Computed values

columbite-type calcium metaniobate was studied in HSE06 hybrid DFT, where its cell volume (Z = 4) equals 454.3 Å³ and its volume per atom equals 12.62 Å³.